Computed values

When CsAg3Se2 in P-3m1 is calculated with PET-MAD-S 1.6 (machine-learned potential) (remark: doubtful: it relaxed to a cell whose proportions differ from the given one's by over 8%), the formation energy per atom is -0.52 eV atom⁻¹.
We ran HSE on dimolybdenum carbide in P3̄1m (remark: doubtful: it includes the strain energy of another functional's geometry) and found that its formation energy per atom is -0.13 eV atom⁻¹. In the lab, Mo2C (phase not stated) shows a formation enthalpy of -11 kcal/mol (298 K, combustion calorimetry).
We ran r²SCAN+U+rVV10 on CuRhO3 in P-1 and found that its formation energy per atom is -0.83 eV atom⁻¹.
We ran r²SCAN+D3(BJ)-ATM on Bi₂InS₄Cl in C2/m (remark: doubtful: it includes the strain energy of another functional's geometry) and found that its formation energy per atom is -0.76 eV atom⁻¹.
We ran HSE06+D3 on Rb2TeI6 in Fm-3m and found that its formation energy per atom is -0.85 eV atom⁻¹.
We ran r²SCAN on V₃PtB₄ in Pmmm and found that its formation energy per atom is -0.74 eV atom⁻¹.
We ran OFR2 on Cd₃HgSeTe₃ in Pmm2 and found that its formation energy per atom is -0.44 eV atom⁻¹.
We ran r²SCAN on Mn8Co in I4/mmm and found that its formation energy per atom is -0.04 eV atom⁻¹.
We ran rVV10 on UIr₆Ge₆ in P6/mmm (remark: not the ground state) and found that its formation energy per atom is -0.17 eV atom⁻¹.
We ran optPBE-vdW on La₂Co₃Ir₃Rh₄ in Imm2 (remark: doubtful: it includes the strain energy of another functional's geometry) and found that its formation energy per atom is -0.24 eV atom⁻¹.
When V₂WSi₂ in P4/mbm is calculated with optB86b-vdW, the formation energy per atom is -0.36 eV atom⁻¹.
We ran r²SCAN on Zr3NbN in Pm-3m (remark: doubtful: two programs disagree under PBEsol) and found that its formation energy per atom is -0.78 eV atom⁻¹.
We ran r²SCAN+rVV10 on SnSbF₅ in Pbcm and found that its formation energy per atom is -2.49 eV atom⁻¹.
When Pt(PO₄)(OH) in P1̄ is calculated with r²SCAN, the formation energy per atom is -1.44 eV atom⁻¹.
When ZnGeSe₃ in R3̄ is calculated with HSE, the formation energy per atom is -0.32 eV atom⁻¹.
We ran HSE on SrGdAu₂Ga₂ in P3̄m1 and found that its formation energy per atom is -0.75 eV atom⁻¹.